First-principles data

Q: What does DFT (r2SCAN) give for AgAlP2S6 (Fdd2) (remark: signs depend on the cell's orientation)?
A: The lattice contribution to the linear electro-optic coefficient r13 is 5.09 pm/V, the lattice contribution to the linear electro-optic coefficient r33 is -1.76 pm/V, the lattice contribution to the linear electro-optic coefficient r51 is 2.16 pm/V, the lattice contribution to the linear electro-optic coefficient r23 is -0.85 pm/V and the lattice contribution to the linear electro-optic coefficient r42 is 0.76 pm/V.

Task: estimate the r²SCAN+SOC result for KRb3Sr4Bi4 (I4mm).
Answer: theoretical band gap 0.76 eV

Q: What does DFT (r2SCAN) give for CaScIn6 (P4/mmm) (remark: metallic, and in good metals electrons carry most of the heat)?
A: The bulk-to-shear modulus ratio is 2.02, the longitudinal wave speed cL is 3.58 km s⁻¹, the transverse speed of sound is 1.96 km s⁻¹, the average sound velocity is 2.18 km s⁻¹, the Debye temperature is 225 K and the κL,min is 0.50 W/m·K.

Q: What does SevenNet-0 (machine-learned potential) give for Ba2ScO4 (I4/mmm)?
A: The formation energy from the elements is -2.79 eV/atom.

Task: estimate the DFT (r2SCAN) result for Ba2Au3Ga4Sb (P-4m2).
Answer: real permittivity ε′ at 633 nm -2.7 and imaginary part of the relative permittivity at 633 nm 19

Q: What does DFT (r2SCAN) give for Mn5Al2SiB2 (P4/mbm)?
A: The Drude plasma frequency is 2.70 eV, the root-mean-square Fermi velocity is 2.71 ×10⁵ m/s, the bulk resistivity × electron mean free path is 20.2 ×10⁻¹⁶ Ω m², the minimum plasma frequency is 2.35 eV, the maximum plasma frequency is 3.30 eV and the resistivity × MFP along the best axis is 15.0 ×10⁻¹⁶ Ω m².

Task: estimate the DFT (r2SCAN) result for RbPdAlF6 (Pnma).
Answer: vibrational free energy at 50 K 52 meV per atom, vibrational free energy at 100 K 48 meV per atom, vibrational free energy at 200 K 34 meV per atom, vibrational free energy at 298 K 10 meV per atom, vibrational free energy at 600 K -100 meV per atom and vibrational free energy at 1000 K -304 meV per atom

Q: What does r²SCAN+rVV10 give for Cs4FeSe4 (P42/nmc)?
A: The effective density of states in the valence band at room temperature is 2.1e+20 per cm³, the energy offset ΔE to the next same-spin valence band is 0.00 eV and the absolute VBM↑–VBM↓ separation is 0.17 eV.

Q: What does DFT (r2SCAN) give for Sr2GaSi3 (Fmmm)?
A: The CIE L* is 59, the a* coordinate in CIELAB color space is 5, the CIELAB yellow-blue coordinate b* is -11 and the chroma C* is 12.

Q: What does r²SCAN+rVV10 give for glassy Ti0.79Pb0.21O1.79 (remark: a learned potential made the glass)?
A: The isochoric specific heat capacity from harmonic phonons at 100 K is 0.196 J g⁻¹ K⁻¹, the isochoric specific heat capacity from harmonic phonons at 150 K is 0.296 J g⁻¹ K⁻¹, the isochoric specific heat capacity from harmonic phonons at 200 K is 0.374 J g⁻¹ K⁻¹, the isochoric specific heat capacity from harmonic phonons at 250 K is 0.432 J g⁻¹ K⁻¹, the isochoric specific heat capacity from harmonic phonons at room temperature is 0.475 J g⁻¹ K⁻¹ and the isochoric specific heat capacity from harmonic phonons at 400 K is 0.530 J g⁻¹ K⁻¹.

Task: estimate the DFT (r2SCAN) result for AgCrGeS3 (Cmcm).
Answer: net magnetic moment μ 0.00 μB per atom

Task: estimate the r²SCAN+rVV10 result for Rb3ErTm2Te6 (C2/m).
Answer: Tm–Te nearest-neighbor distance 3.06 Å, Er–Te nearest-neighbor distance 3.07 Å and Rb–Te nearest-neighbor distance 3.60 Å

Task: estimate the r²SCAN+U and HSE06 result for Li8CoO6 (P63cm).
Answer: stiffness coefficient c11 146 GPa, stiffness coefficient c12 51.0 GPa, stiffness coefficient c13 45.4 GPa, stiffness coefficient c33 144 GPa and stiffness coefficient c44 57.2 GPa

Q: What does r²SCAN shifted to the HSE06 gap give for cubic praseodymium aluminate (remark: 4f levels left out)?
A: The zero-frequency electronic refractive index is 2.02, the optical dielectric constant is 4.09, the index of refraction n for 589 nm light is 2.05, the constringence is 45, the direct-transition absorption onset at α = 1 × 10⁴ cm⁻¹ is 5.82 eV and the theoretical offset of the absorption onset above the band gap is 1.48 eV.

Task: estimate the DFT (r2SCAN) result for GaAl2N3 (Cm) (absolute temperature 600 K).
Answer: cubic anharmonic force as a percentage of the harmonic force at classical thermal displacements 18, four-phonon percentage of the total scattering rate of heat-carrying phonons 5 and percentage of κ_lat carried by phonon coherences 1

Task: estimate the r²SCAN+U+rVV10 result for KCaNiCl6 (C2).
Answer: average atomic basin volume of potassium from Bader analysis 21.8 Å3, average atomic basin volume of calcium from Bader analysis 13.1 Å3, average atomic basin volume of nickel from Bader analysis 9.3 Å3 and average atomic basin volume of chlorine from Bader analysis 32.4 Å3

Task: estimate the DFT (r2SCAN) result for a neutral vacant Cd site (VCd) in Mg14CdZnO16 (P4/mmm) (Cd-rich limit).
Answer: E_f 2.88 eV

Task: estimate the hybrid DFT (HSE06) result for a neutral N vacancy in MnFe2ZnN (P4/mmm) (30-atom cell, from the pure elements) (remark: doubtful: it includes the strain energy of another functional's geometry).
Answer: E_f 0.65 eV

Task: estimate the DFT (r2SCAN) result for crystalline W3TaC4 deposited on a-HfO2, interfacial oxygen 7 nm⁻² (remark: a learned potential made the glass; this method failed its lab check).
Answer: effective metal work function 4.350 eV

Task: estimate the DFT (r2SCAN) result for Zr2N2Po (P21/m) (remark: another defect is cheaper).
Answer: lowest E_f (antisite pair) 9.94 eV

Q: What does DFT (r2SCAN) give for Mg5RhPt4 (P4/mmm)?
A: The atomic volume is 15.2 Å^3/atom.

Task: estimate the DFT (PBEsol) result for CdHgZn2S4 (P-42m).
Answer: electron effective mass 0.11 m₀

Q: What does r²SCAN shifted to the HSE06 gap give for silver ditungstate (Ag2W2O7) (C2/m)?
A: The refractive index at 589 nm for light polarized along a is 2.05, the RI at 589 nm (along b) is 2.21 and the refractive index at 589 nm normal to the ab plane is 2.27.

Task: estimate the DFT (r2SCAN) result for Cs2NaVO4 (P21/m).
Answer: electron effective mass 3.50 m₀

Task: estimate the DFT (r2SCAN) result for Sc2(SeO3)3·3H2O (R3c).
Answer: stiffness coefficient c11 74.0 GPa, stiffness coefficient c12 28.2 GPa, stiffness coefficient c13 24.7 GPa, stiffness coefficient c33 54.8 GPa, stiffness coefficient c44 31.0 GPa and stiffness coefficient c14 -8.4 GPa

Q: What does DFT (r2SCAN) give for CuAgGa2 (R3m)?
A: The width of the hyperbolic region is 0.00 eV and the mean interband ε″ (800–2500 nm) is 51.

Task: estimate the r²SCAN+rVV10 result for BiTeSe4 (P2/m).
Answer: per-atom electron population of the occupied Bi(6s) states 1.9, occupied Bi 6s band center relative to the Fermi level -10.48 eV, per-atom electron population of the occupied Bi(6p) states 2.4, per-atom electron population of the occupied Te(5s) states 1.9, occupied Te 5s band center relative to the Fermi level -11.61 eV and per-atom electron population of the occupied Te(5p) states 3.2

Task: estimate the r²SCAN+rVV10 result for the hexagonal Zr (0001)/tetragonal HfO2 (101) interface, fit 3 (remark: this method failed a lab check: work of separation).
Answer: work of separation per unit area 2.17 J m⁻²

Q: What does DFT (r2SCAN) give for AgAu5 (Cm)?
A: The nearest-neighbour Ag–Ag distance is 2.85 Å and the nearest-neighbour Au–Au distance is 2.85 Å.

Q: What does r²SCAN+rVV10 with HSE06 band edges give for cubic InP (110) on top of α-Ge3N4 (10-10)?
A: The Ev(InP) - Ev(Ge3N4) is 1.33 eV and the Ec(InP) - Ec(Ge3N4) is -1.11 eV.

Q: What does r²SCAN-L give for Nb3Ge2 (P4/mbm)?
A: The N(E) within ~0.2 eV of EF is 0.595 states/eV per atom.

Q: What does r²SCAN+rVV10 shifted to the HSE06 gap give for Pb2ThCl8 (Cm)?
A: The refractive index at 589 nm normal to the ab plane is 2.01, the refractive index at 589 nm for light polarized along a is 2.13 and the RI at 589 nm (along b) is 2.20.